Simulation summary

Compound & Symmetry & Case & experimental value & Theory & Remark & Result \\
\hline
kesterite Ag2SnTe4Zn & - & (001) biaxial strain, ε = +1.5% & - & r²SCAN & - & volume 32.5 A^3/atom \\
KCaBiCl6 & P-31c & (0001) surface & - & r²SCAN & - & surface ionization potential 6.48 eV \\
SC16 AsGa & - & (3 1 2) surface plane & AsGa (zinc-blende, F-43m): surface energy = 0.86 J/m² ((110) face) & r²SCAN & - & surface formation energy 0.63 J/m^2 \\
Rb2HgSe & Fm-3m & - & - & r2SCAN+rVV10 & - & ΔE_hull 38 meV atom⁻¹; E_coh 2.19 eV per atom; density ρ 5.51 g/cc; DFT+SOC formation energy -0.900 eV per atom \\
LaYIrZn & F-43m & - & - & r²SCAN & - & reflectance dip wavelength 580 nm; reflectance at the dip 37 % \\
rhombohedral LiS2Tb & R-3m, rhombohedral & - & - & r²SCAN & 4f levels left out & computed bandgap 2.29 eV \\
M-GdO4Ta & - & at T = 600 K & - & r²SCAN & - & median MFP of heat-carrying phonons 8.9 nm; κ-weighted median phonon speed 2.7 km/s; median relaxation time of heat-carrying phonons 3.2 ps \\
orthorhombic Ga3PSe3 & Pmn21, orthorhombic & at T = 600 K & - & r²SCAN & - & median vg of heat-carrying phonons along the direction of lowest κ 1.6 km/s; median τ of heat-carrying phonons along the direction of lowest κ 21 ps \\
CaI2·2H2O & C2/m & - & - & r2SCAN+rVV10 & - & high-frequency edge of the phonon DOS 3655 cm^-1; zone-center wavenumber νLO of the highest longitudinal mode 3655 cm^-1; phonon band center 815 cm^-1; Debye temperature from the mean phonon frequency 1564 K; largest phonon band gap 1914 cm^-1; zero-point energy 151.6 meV atom⁻¹ \\
BaCaPdCd & R3m & - & - & HSE & - & lowest Γ-point phonon frequency excluding acoustic modes (imaginary reported as negative) 57.91 cm^-1 \\
orthorhombic CoP2V & Pmc21, orthorhombic & - & - & r²SCAN & - & minimum Co–P interatomic distance 2.20 angstrom; minimum V–P interatomic distance 2.35 angstrom \\
C14H19ClO & P21/m & - & - & r2SCAN+rVV10 & - & m*h,a 24 m₀ \\